Calculated properties

1. orthorhombic ScZrCu10 (Pmmm): r2SCAN meta-GGA E_above_hull 55 meV atom⁻¹, cohesive energy E_c 4.15 eV per atom, DOS(E_F) 0.73 per eV per atom, unrenormalized Sommerfeld coefficient γ_0 20.6 mJ/(mol K²), density 7.83 g/cm^3
2. rhombohedral AgNiSe2 (R-3m): r2SCAN meta-GGA E_above_hull 49 meV atom⁻¹, cohesive energy E_c 3.37 eV per atom, DOS(E_F) 0.29 per eV per atom, unrenormalized Sommerfeld coefficient γ_0 2.76 mJ/(mol K²), density 7.37 g/cm^3
3. α-lithium aluminate (LiAlO2) (R-3m), element: Li: harmonic phonons in HSE06 (as a correction to r2SCAN's) upper-to-lower edge frequency ratio of the lowest phonon band gap (HSE06, 1 if no gap) 1, zero-point vibrational energy calculated with HSE06 85.0 meV atom⁻¹, HSE06 vibrational entropy S_vib at 298 K 46.4 J/(mol K), heat capacity at 298 K in the harmonic approximation (HSE06) 67.2 J/(mol K), centroid of the Li partial vibrational density of states (VDOS) in HSE06 368 cm-1, average force constant of lithium (HSE06) 60.6 N/m [measured: heat capacity 67.83 J/(mol K) (α, 298.15 K); LiAlO2 (γ, P41212): standard entropy 53.31 J/(mol K) (298.15 K, low-temperature calorimetry)]
4. orthorhombic Ba2Au3Ga (Pmm2): r2SCAN meta-GGA E_above_hull 28 meV atom⁻¹, cohesive energy E_c 3.61 eV per atom, DOS(E_F) 0.55 per eV per atom, unrenormalized Sommerfeld coefficient γ_0 7.80 mJ/(mol K²), density 9.19 g/cm^3, E_form (SOC) -0.746 eV per atom